Simulation summary

Compound & Symmetry & Case & Method & Result & measured \\
\hline
TlCl & Fm-3m & - & r2SCAN & ρ$_{calc}$ 5.98 g/cm^3; formation energy ΔE$_{cp}$ relative to the most competing phases 7 meV per atom; cohesion energy 2.86 eV per atom & density = 6.37 g/cm³ (NaCl structure); TlCl (Pm-3m): cohesive energy = 121.7 kcal/mol \\
tetragonal TaNi$_{3}$ & - & - & PBEsol & ρ$_{calc}$ 12.46 g/cm^3; mean distance to the closest neighbouring atom 2.536 Å; lattice constant a 3.586 Å; length of lattice vector c 7.402 Å; Ni-site bond length averaged over the 12 nearest neighbours 2.563 Å & a = 3.627, c = 7.455 Å (D022) \\
AgBrCl$_{6}$ & No. 148 & - & r²SCAN+rVV10 & ρ$_{calc}$ 3.40 g/cm^3; formation energy ΔE$_{cp}$ relative to the most competing phases 218 meV per atom; cohesion energy 1.67 eV per atom & - \\
Li$_{2}$Zn$_{2}$TlP$_{3}$ & No. 44 & - & r2SCAN & ρ$_{calc}$ 4.99 g/cm^3; cohesion energy 2.70 eV per atom & - \\
beryllium fluoride & No. 15 & - & r2SCAN & ρ$_{calc}$ 2.41 g/cm^3; formation energy ΔE$_{cp}$ relative to the most competing phases -2037 meV per atom; cohesion energy 5.35 eV per atom & BeF2 (amorphous): density = 1.98 g/cm³; BeF2 (phase not stated): cohesive energy = 5.13 eV per atom (heats of formation) \\
V$_{9}$Ir$_{3}$Si$_{4}$ & No. 121 & - & r2SCAN & ρ$_{calc}$ 9.23 g/cm^3; cohesion energy 5.73 eV per atom; DOS at the Fermi level 0.633 per eV per atom & - \\
AgCuBr2 & P-4m2 & - & r²SCAN+rVV10 & ρ$_{calc}$ 5.39 g/cm^3; cohesion energy 2.89 eV per atom & - \\
Ta$_{5}$WTe$_{4}$ & No. 12 & non-spin-polarized & r²SCAN+rVV10 & ρ$_{calc}$ 11.89 g/cm^3; cohesion energy 6.27 eV per atom; DOS at the Fermi level 0.427 per eV per atom & - \\
TiVH$_{3}$ & No. 129 & - & r2SCAN & ρ$_{calc}$ 4.59 g/cm^3; cohesion energy 3.68 eV per atom; DOS at the Fermi level 0.284 per eV per atom & - \\
lithium aluminium hydride & No. 88 & - & r2SCAN & ρ$_{calc}$ 1.18 g/cm^3; formation energy ΔE$_{cp}$ relative to the most competing phases 27 meV per atom; cohesion energy 2.61 eV per atom & LiAlH4 (P21/c): cohesive energy = 1472.7 kJ/mol (298.15 K, atomisation enthalpy at 298 K); LiAlH4 (monoclinic, P21/c): density = 0.917 g/cm³ \\
ZrNiAl & No. 189 & - & r²SCAN+rVV10 & ρ$_{calc}$ 6.22 g/cm^3; formation energy ΔE$_{cp}$ relative to the most competing phases -60 meV per atom; cohesion energy 5.55 eV per atom; DOS at the Fermi level 0.34 per eV per atom & - \\
alpha-cesium antimony chloride & No. 164 & - & PBE & ρ$_{calc}$ 3.16 g/cm^3; formation energy ΔE$_{cp}$ relative to the most competing phases -73 meV per atom; cohesion energy 2.93 eV per atom & - \\
HfZrSn$_{2}$O$_{8}$ & No. 89 & - & PBEsol & ρ$_{calc}$ 7.900 g/cm^3; mean distance to the closest neighbouring atom 2.036 Å; lattice constant a 5.153 Å; length of lattice vector c 5.027 Å; Sn-site bond length averaged over the 4 nearest neighbours 2.003 Å & - \\
HoCrTeO$_{6}$ & No. 163 & - & r²SCAN+U & ρ$_{calc}$ 6.70 g/cm^3; formation energy ΔE$_{cp}$ relative to the most competing phases -10 meV per atom & - \\
YNiAlSi & No. 36 & - & r2SCAN & ρ$_{calc}$ 5.00 g/cm^3; formation energy ΔE$_{cp}$ relative to the most competing phases 76 meV per atom; cohesion energy 4.98 eV per atom; DOS at the Fermi level 0.30 per eV per atom & - \\
antifluorite sodium telluride & - & (001) plane strained biaxially by -0.8% & PBEsol & ρ$_{calc}$ 3.071 g/cm^3; mean distance to the closest neighbouring atom 3.124 Å; smallest first-neighbour distance of tellurium 3.124 Å; first-shell Te bond distance (max.) 3.124 Å; (001) out-of-plane strain 0.626 % & unstrained Na2Te (fluorite, Fm-3m): density = 2.93 g/cm³ (X-ray) \\